Simulation summary

Al2B4As5P (space group Cm) | DFT (PBEsol) (remark: doubtful: it relaxed to a cell whose proportions differ from the given one's by over 8%) | density of states within about 0.4 eV of the Fermi energy 0.105 states/eV per atom | E_mix (ref. AlB2As3 and AlB2P3, both P3m1) 11.51 meV/atom
tetragonal MgPd5Cu2 (space group No. 139) | r2SCAN meta-GGA | Pd-4d N(EF) per eV per Pd atom 0.73 | Cu-3d N(EF) per eV per Cu atom 0.15